Task: estimate the PBEsol result for Cu₃Ta [Pm-3m] (on the lattice of VCu3).
Answer: lowest optical phonon frequency at Γ (imaginary shown as negative) 128.4 cm-1

Task: estimate the r²SCAN result for CsMg4P3 [P4/mmm].
Answer: lowest optical phonon frequency at Γ (imaginary shown as negative) 41.34 cm-1, ε_∞ (isotropic average) 5.799 and mean long-wavelength refractive index 2.408

Q: What does r²SCAN give for L12 Co₃Ti (+1.5% biaxial strain in the (001) plane, other dimensions held) (remark: doubtful)?
A: The lowest optical phonon frequency at Γ (imaginary shown as negative) is 170.4 cm-1.

Task: estimate the HSE06 result for Al₂AsCuS₂ [I-4m2].
Answer: lowest optical phonon frequency at Γ (imaginary shown as negative) 80.31 cm-1

Task: estimate the PBEsol result for H₄S₂SeTeY₄ [C2/m].
Answer: lowest optical phonon frequency at Γ (imaginary shown as negative) 99.98 cm-1, ε_∞ (isotropic average) 9.104 and mean long-wavelength refractive index 3.017

Q: What does PBEsol give for AlGaLiSc [Pmmm]?
A: The lowest optical phonon frequency at Γ (imaginary shown as negative) is 139.4 cm-1.

Q: What does PET-OMat-S (machine-learned potential) give for BiCuSe₂ [R3m]?
A: The lowest optical phonon frequency at Γ (imaginary shown as negative) is 43.46 cm-1.

Task: estimate the HSE06 result for Ca₂Mg₃Pd₂ [C2/m].
Answer: lowest optical phonon frequency at Γ (imaginary shown as negative) 74.45 cm-1

Task: estimate the PBEsol result for Ba3NiO4 [I4/mmm] (on the lattice of Ba3PtO4).
Answer: lowest optical phonon frequency at Γ (imaginary shown as negative) 34.38 cm-1

Task: estimate the MACE-MPA-0 (machine-learned potential) result for ordered Ge₀.₃₇₅Si₀.₆₂₅ [R3m].
Answer: lowest optical phonon frequency at Γ (imaginary shown as negative) 63.24 cm-1

Task: estimate the r²SCAN result for AuLa₂LiO₂Te₂ [P-4m2] (+1.5% biaxial strain in the (001) plane).
Answer: lowest optical phonon frequency at Γ (imaginary shown as negative) 28.98 cm-1, ε_∞ (isotropic average) 7.659 and mean long-wavelength refractive index 2.767

Q: What does PET-MAD-S 1.6+D3(BJ) (machine-learned potential) give for ordered Sc₀.₅In₀.₅N [R3m] (-1% biaxial strain in the (0001) plane)?
A: The lowest optical phonon frequency at Γ (imaginary shown as negative) is 101.5 cm-1, the direction-averaged lattice contribution to the thermal conductivity at 300 K is 64.98 W m-1 K-1, the κ_L (⊥ c, 300 K) is 75.50 W m-1 K-1, the lattice thermal conductivity κ_L along c at 300 K is 43.95 W m-1 K-1 and the Tr(κ_L)/3 at 300 K with zero isotopic mass variance is 65.31 W m-1 K-1.

Task: estimate the PBEsol result for Ca₅O₆V [C2/m] (-2% uniaxial strain along [010]) (remark: not the ground state).
Answer: lowest optical phonon frequency at Γ (imaginary shown as negative) 181.2 cm-1

Task: estimate the MACE-MPA-0 (machine-learned potential) result for Cu₆PtZn [P4/mmm].
Answer: lowest optical phonon frequency at Γ (imaginary shown as negative) 88.56 cm-1

Q: What does PET-OMat-S (machine-learned potential) give for CuInY₂ [Fm-3m]?
A: The lowest optical phonon frequency at Γ (imaginary shown as negative) is 38.94 cm-1.

Task: estimate the EAM (force field) result for TiCo4Pt [F-43m].
Answer: lowest optical phonon frequency at Γ (imaginary shown as negative) 39.09 cm-1

Task: estimate the r²SCAN result for Al4InP3Se3 [Pmm2] (on the lattice of Al4GaP3Se3).
Answer: lowest optical phonon frequency at Γ (imaginary shown as negative) 50.43 cm-1, ε_∞ (isotropic average) 6.693 and mean long-wavelength refractive index 2.587

Q: What does PET-OMat-S (machine-learned potential) give for CdHgTe₄Zn₂ [P3m1]?
A: The lowest optical phonon frequency at Γ (imaginary shown as negative) is 20.84 cm-1.

Task: estimate the BEEF-vdW result for AuTi₃ [P4/mmm] (-1% biaxial strain in the (001) plane).
Answer: lowest optical phonon frequency at Γ (imaginary shown as negative) 98.19 cm-1

Q: What does r2SCAN+D4 give for Mg₂STe₃Zn₂ [Pmm2]?
A: The lowest optical phonon frequency at Γ (imaginary shown as negative) is 48.34 cm-1, the ε_∞ (isotropic average) is 5.975 and the mean long-wavelength refractive index is 2.444.

Q: What does HSE06 give for FePt₄ [I4/m]?
A: The lowest optical phonon frequency at Γ (imaginary shown as negative) is 87.70 cm-1.

Task: estimate the HSE06+D3(BJ) result for ordered AuBr₀.₅I₀.₅ [P-42₁m] (+1% uniaxial strain along [110]) (remark: doubtful: it relaxed to a cell whose proportions differ from the given one's by over 8%).
Answer: lowest optical phonon frequency at Γ (imaginary shown as negative) 23.70 cm-1

Task: estimate the r²SCAN result for FO₄Sb₂Tl [C2/m].
Answer: lowest optical phonon frequency at Γ (imaginary shown as negative) -43.67 cm-1, ε_∞ (isotropic average) 6.088 and mean long-wavelength refractive index 2.467

Q: What does r²SCAN give for As₂GaIn₂P [Cm]?
A: The lowest optical phonon frequency at Γ (imaginary shown as negative) is 61.58 cm-1, the direction-averaged lattice contribution to the thermal conductivity at 300 K is 20.49 W m-1 K-1 and the Tr(κ_L)/3 at 300 K with zero isotopic mass variance is 20.58 W m-1 K-1.